DFT results

* Ca2FeOsO6 (P21/c), gap: own, wavelength: 589, thickness: 50: r²SCAN with independent particles and r²SCANh's gap, where absorption reaches 1 per μm photon energy at which the absorption coefficient reaches 1 μm⁻¹ 2.27 eV
* thortveitite (Sc₂Si₂O₇) (C2/m), gap: HSE06, wavelength: 589, thickness: 500: r²SCAN with independent particles and HSE06's gap, where absorption reaches 1 per μm (remark: by direct transitions alone, 0.31 eV above the indirect gap) photon energy at which the absorption coefficient reaches 1 μm⁻¹ 6.70 eV